Computed values

Calculations on LiCu3Ru2O6 in C2/m with r²SCAN yield a unit cell volume of 265.4 Å³ and a number of formula units Z of 2.

Calculations on orthorhombic FeMnP2 in Pmc21 with r2SCAN+rVV10 yield a unit-cell volume of 93.92 Å³ and a number of formula units Z of 2.

Calculations on tetragonal AlGaZn2Ca in I-4m2 with r2SCAN+SOC yield a unit cell volume of 187.7 Å³, a number of atoms in the cell of 10 and a volume per atom of 18.77 Å³.

With r²SCAN, we obtain for CaPt5 in P6/mmm a unit-cell volume (6 atoms) of 108.8 Å³ and a volume per atom of 18.14 Å³.

With PBE+D3, we obtain for coesite (silica) a conventional cell volume of 555.8 Å³ and a number of atoms in the cell of 48.

Calculations on trigonal Nb6CN2 in P-31m with MS-PBEl yield a unit-cell volume (9 atoms) of 122.3 Å³.

Calculations on CsInSe2 in I-4m2 with GGA-PBEsol yield a cell volume V (8 atoms) of 255.3 Å³.

With PBE+U, we obtain for triclinic Mn3CrLi4O8 in P-1 a volume of the conventional unit cell of 151.0 Å³, a number of atoms in the cell of 16 and a volume per atom of 9.440 Å³.

With r²SCAN, we obtain for monoclinic FeLi15O7N in Cm a unit cell volume of 391.2 Å³ and a number of formula units Z of 2.

Calculations on monoclinic Ga2CoCa2 in C2/m with r²SCAN yield a cell volume V of 435.2 Å³ and a number of atoms in the cell of 20.

With r²SCAN, we obtain for HfCoH6 in F-43m a unit cell volume (32 atoms) of 232.6 Å³ and a volume per atom of 7.270 Å³.

With r²SCAN, we obtain for InRhVO6 in P-1 a unit cell volume (Z = 4) of 389.9 Å³.

Calculations on tetragonal PdV in P4/nmm with GGA-PBEsol yield a unit cell volume of 55.40 Å³ and a number of atoms in the cell of 4.

Calculations on cubic FeRbCl3 in Pm-3m with GGA-PBEsol yield a unit cell volume of 114.5 Å³ and a number of formula units Z of 1.

Calculations on Cs2AgI in P4/mmm with r²SCAN yield a cell volume of 188.4 Å³ and a number of atoms in the cell of 4.

With r2SCAN+rVV10, we obtain for monoclinic C4H6N10 in P21/c a unit cell volume of 351.6 Å³ and a number of atoms in the cell of 40.